First-principles data

AgH2PO4 (Fdd2, orthorhombic) by hybrid DFT (HSE06) -> unit-cell volume (Z = 8) 698.5 Å³
KMnPO4·H2O (Pmn21) by r2SCAN+U+rVV10 -> cell volume 225.6 Å³, number of atoms in the cell 20
LiZn2InO4 (I-42m) by PET-MAD-S 1.6 (machine-learned potential) -> unit cell volume 196.6 Å³, number of formula units Z 2
InScO3 (P3m1, trigonal) by PBE+D3(BJ) -> unit cell volume (Z = 1) 65.11 Å³
Cs6Cr5S8 (Cm, monoclinic) by DFT (r2SCAN) -> cell volume (Z = 2) 1174 Å³
AuZn (P213) by DFT (PBEsol) -> cell volume (8 atoms) 124.5 Å³, volume per atom 15.56 Å³
ordered Ge0.5Si2.5N4 (Pm, monoclinic) by DFT (PBEsol) -> volume of the conventional unit cell (14 atoms) 150.8 Å³, volume per atom 10.77 Å³
(N2O)(CF4)2(PF5)5 (Cm, monoclinic) by r2SCAN+rVV10 -> unit cell volume 1158 Å³, number of formula units Z 2
RbIO3 (R3m, rhombohedral) by DFT (PBE) -> unit-cell volume (hexagonal axes) 300.6 Å³, number of atoms in the cell 15
ordered In0.4Al0.4Ga0.2Sb0.8As0.2 (Imm2, orthorhombic) by DFT (r2SCAN) -> unit cell volume 604.0 Å³, number of atoms in the cell 20
In2Ta3S6 (R32, rhombohedral) by r2SCAN+rVV10 -> unit cell volume (hexagonal axes) 708.8 Å³, number of formula units Z 3
MgZr3O (Cmcm, orthorhombic) by DFT (PBEsol) -> volume of the unit cell (Z = 4) 361.0 Å³, volume per atom 18.05 Å³